When ScCoC2 [P4/nmm] is calculated with PBEsol+DMFT, the electronic heat capacity coefficient γ is 1.616 mJ/(mol K²).
We ran PBEsol+DMFT on Co2PtNi [Amm2] (-4.5% biaxial strain in the (100) plane) and found that its electronic heat capacity coefficient γ is 55.88 mJ/(mol K²).
We ran PBEsol+DMFT on CaRuC [P4/nmm] (at 3 GPa) and found that its electronic heat capacity coefficient γ is 3.987 mJ/(mol K²).
When TaV2 [Cmmm] (+1.6% uniaxial strain along [100], other dimensions held) is calculated with PBEsol+DMFT, the electronic heat capacity coefficient γ is 15.996 mJ/(mol K²).
When D022 VAl3 [I4/mmm] is calculated with PBEsol+DMFT, the electronic heat capacity coefficient γ is 3.048 mJ/(mol K²).
When rutile MoO2 is calculated with PBEsol+DMFT, the electronic heat capacity coefficient γ is 2.670 mJ/(mol K²).
We ran PBEsol+DMFT on V4CrIr5 [P4/mmm] and found that its electronic heat capacity coefficient γ is 34.58 mJ/(mol K²).
When TiCr2CN2 [P3m1] is calculated with PBEsol+DMFT, the electronic heat capacity coefficient γ is 16.974 mJ/(mol K²).